Within r²SCAN, trigonal AgF<sub>6</sub>PtRb in P312 is found to have a cell volume of 173.6 Å³ and a number of formula units Z of 1.
Within Stillinger-Weber (force field), monoclinic Hg<sub>2</sub>S<sub>3</sub>Te<sub>2</sub>Zn<sub>3</sub> in Cm is found to have a unit-cell volume of 503.0 Å³ and a number of formula units Z of 2.
Within PET-MAD-S 1.6 (machine-learned potential), rhombohedral Al<sub>3</sub>Ga<sub>4</sub>P<sub>7</sub> in R3m is found to have a cell volume (hexagonal axes) of 854.8 Å³ and a number of atoms in the cell of 42.
Within PBE+D3(BJ)+SOC, cubic BaF<sub>2</sub> in Fm-3m is found to have a cell volume (12 atoms) of 234.5 Å³.
Within HSE06, orthorhombic In<sub>2</sub>S<sub>4</sub>Sr in Fddd is found to have a unit cell volume of 5900 Å³ and a number of formula units Z of 32.
monoclinic GeSi<sub>10</sub>Sn in Pm was studied in GFN1-xTB (tight binding), where its unit cell volume equals 273.9 Å³ and its number of atoms in the cell equals 12.
monoclinic O<sub>6</sub>Si<sub>2</sub>Sn in C2 was studied in rigid-ion Morse (force field), where its unit cell volume equals 266.9 Å³, its number of atoms in the cell equals 18 and its volume per atom equals 14.83 Å³.
Within rVV10, rhombohedral Bi<sub>2</sub>S<sub>3</sub>Sb<sub>2</sub>Te<sub>3</sub> in R-3m is found to have a unit cell volume (hexagonal axes, 30 atoms) of 906.4 Å³.
Within HSEsol, tetragonal Al<sub>3</sub>Co<sub>2</sub>Mn in P4/mmm (remark: doubtful) is found to have a volume of the conventional unit cell of 76.42 Å³, a number of formula units Z of 1 and a volume per atom of 12.74 Å³.
orthorhombic GeH<sub>2</sub>MnO<sub>4</sub> in Fdd2 was studied in r2SCAN+U, where its cell volume V equals 533.1 Å³ and its number of formula units Z equals 8.
monoclinic Ba<sub>2</sub>Cu<sub>2</sub>O<sub>10</sub>PtSrY<sub>2</sub> in C2/m was studied in r2SCAN+U, where its volume of the unit cell (36 atoms) equals 504.7 Å³.
triclinic BiS<sub>3</sub>Sc in P-1 was studied in SevenNet-l3i5 (machine-learned potential), where its conventional cell volume (Z = 4) equals 516.4 Å³.
Within vdW-DF3-opt2, cubic AlZn<sub>3</sub> in Pm-3m is found to have a volume of the unit cell (Z = 1) of 60.06 Å³.
KTiHf2O6 in Amm2 was studied in SevenNet-0 (machine-learned potential), where its unit-cell volume equals 278.6 Å³, its number of formula units Z equals 2 and its volume per atom equals 13.93 Å³.
Within HSE06, rhombohedral Ba<sub>2</sub>FN in R-3m is found to have a unit-cell volume (hexagonal axes) of 276.0 Å³ and a number of formula units Z of 3.
Within GGA-PBEsol, orthorhombic Mo<sub>2</sub>PtW in Amm2 is found to have a volume of the unit cell of 243.4 Å³, a number of atoms in the cell of 16 and a volume per atom of 15.21 Å³.
tetragonal MgPd<sub>2</sub>Pt in P4/mmm was studied in r²SCAN, where its volume of the unit cell (4 atoms) equals 60.72 Å³.
cubic Al<sub>4</sub>F<sub>24</sub>InNa<sub>3</sub>Rb<sub>8</sub> in Pm-3m was studied in r²SCAN, where its volume of the unit cell (Z = 1) equals 602.0 Å³.
cubic GeLiMg<sub>2</sub> in Fm-3m was studied in GGA-PBE, where its volume of the conventional unit cell (Z = 4) equals 306.7 Å³.
Within r²SCAN, monoclinic Cd<sub>3</sub>Te<sub>5</sub>Zn<sub>2</sub> in Cm is found to have a cell volume of 648.2 Å³ and a number of formula units Z of 2.
trigonal CSn in P3m1 was studied in PET-OMat-S (machine-learned potential), where its unit cell volume (Z = 3) equals 100.2 Å³ and its volume per atom equals 16.71 Å³.
pyrite-type As<sub>2</sub>Pd was studied in r²SCAN, where its cell volume V (Z = 4) equals 219.2 Å³.
Within PBEsol+D3(BJ), tetragonal CdCl<sub>8</sub>Li<sub>4</sub>Na<sub>2</sub> in I4/mmm is found to have a volume of the unit cell (30 atoms) of 570.1 Å³.
Within optPBE-vdW, rhombohedral S<sub>3</sub>SiZn in R-3 is found to have a conventional cell volume (hexagonal axes) of 568.6 Å³, a number of atoms in the cell of 30 and a volume per atom of 18.95 Å³.
Within r²SCAN, tetragonal Cu<sub>2</sub>NiSi in I4/mmm is found to have a cell volume V (Z = 2) of 89.01 Å³.
monoclinic C<sub>5</sub>Hf<sub>2</sub>Ta<sub>3</sub> in C2/m was studied in GGA-PBE, where its unit-cell volume equals 233.7 Å³ and its number of formula units Z equals 2.
orthorhombic Ir<sub>5</sub>Sc in Cmmm was studied in r²SCAN, where its unit-cell volume equals 177.7 Å³ and its number of formula units Z equals 2.
Within HSE06+D3, tetragonal GeSe<sub>2</sub> in I4<sub>1</sub>/acd is found to have a unit cell volume (Z = 8) of 785.8 Å³.
orthorhombic CaSb<sub>2</sub>Sr<sub>2</sub> in Cmc2<sub>1</sub> was studied in r²SCAN, where its cell volume V equals 756.8 Å³ and its number of formula units Z equals 4.
hexagonal LuSnZn in P6<sub>3</sub>/mmc was studied in r²SCAN, where its cell volume (6 atoms) equals 127.1 Å³ and its volume per atom equals 21.18 Å³.
monoclinic Li<sub>4</sub>Ni<sub>3</sub>O<sub>16</sub>Sb<sub>2</sub>Ti<sub>3</sub> in C2 was studied in r2SCAN+U, where its unit cell volume equals 607.0 Å³ and its number of formula units Z equals 2.
NaLiCa2In2F12 in P3 was studied in GGA-PBEsol, where its cell volume V (18 atoms) equals 202.2 Å³ and its volume per atom equals 11.24 Å³.